r2SCAN+U run on CuSeO₄·H₂O in P1̄, No. 2 finished: unit cell volume = 192.4 Å³, number of atoms in the cell = 18
r2SCAN run on anti-bixbyite Zn₃N₂ finished: cell volume (Z = 16) = 917.6 Å³
HSE06+D3 run on HfSn₂Se₆ in P3̄1m, No. 162 finished: unit cell volume (Z = 1) = 241.2 Å³, volume per atom = 26.80 Å³
LDA run on VFeCoAl in F4̄3m, No. 216 finished: cell volume V (16 atoms) = 175.9 Å³
r2SCAN run on MnNiTe₂O₈ in P3̄m1, No. 164 finished: volume of the conventional unit cell = 158.8 Å³, number of formula units Z = 1
PET-OMAD-S (machine-learned potential) run on Al₂S₂Se in I4₁md, No. 109 finished: volume of the conventional unit cell (Z = 4) = 481.6 Å³
WC run on RbCdP in P6̄m2, No. 187 finished: unit-cell volume = 88.29 Å³, number of atoms in the cell = 3
HSE12 run on RuPtP in F-43m finished: cell volume = 169.0 Å³, number of formula units Z = 4
PBEsol run on PrFe₂C₂ in I4/mmm, No. 139 finished: conventional cell volume = 112.9 Å³, number of atoms in the cell = 10, volume per atom = 11.29 Å³
PBEsol run on SrCaAuSb in F-43m finished: unit cell volume (16 atoms) = 436.1 Å³
r2SCAN run on TlPF₆ in R3̄m, No. 166 finished: unit cell volume (hexagonal axes, 24 atoms) = 353.3 Å³
r2SCAN run on ThPt₅Sn in R3̄m, No. 166 finished: volume of the conventional unit cell (hexagonal axes) = 780.4 Å³, number of atoms in the cell = 42
r2SCAN run on Sr₂ZnGa₃ in Cm, No. 8 finished: volume of the conventional unit cell = 280.7 Å³, number of formula units Z = 2
HSE06+D3 run on ilmenite AgSbO₃ in R3̄, No. 148 finished: unit cell volume (hexagonal axes) = 404.4 Å³, number of atoms in the cell = 30
r2SCAN run on Zr3NbGa2C2 in P3m1 finished: unit cell volume = 130.3 Å³, number of atoms in the cell = 8
revPBE run on CdBiO2Br in P21/m finished: unit cell volume = 234.7 Å³, number of atoms in the cell = 10
HSE06 run on Ca₂La₄Sn₂CN in I4/mmm, No. 139 finished: unit cell volume (Z = 2) = 530.0 Å³
PBEsol run on LaSc₄P₄As in Imm2, No. 44 finished: unit-cell volume = 404.0 Å³, number of atoms in the cell = 20
PET-MAD-S 1.6 (machine-learned potential) run on Ba₂Ca₂Ag₄As₃P in Cm, No. 8 finished: conventional cell volume (24 atoms) = 588.1 Å³
PBEsol run on Ag₂ZnPbSe₄ in I4̄, No. 82 finished: conventional cell volume (16 atoms) = 421.7 Å³, volume per atom = 26.36 Å³
r2SCAN run on Ta₃W₅ in Cmmm, No. 65 finished: unit cell volume = 264.5 Å³, number of atoms in the cell = 16, volume per atom = 16.53 Å³
PET-OMat-S (machine-learned potential) run on AlP₃N₄ in P4̄3m, No. 215 finished: unit-cell volume = 95.89 Å³, number of formula units Z = 1
rVV10 run on HfZrPt2S6Se2 in Cm finished: unit-cell volume = 528.7 Å³, number of atoms in the cell = 24
LDA run on CuScO₂ in P6̄m2, No. 187 finished: volume of the conventional unit cell (Z = 1) = 46.54 Å³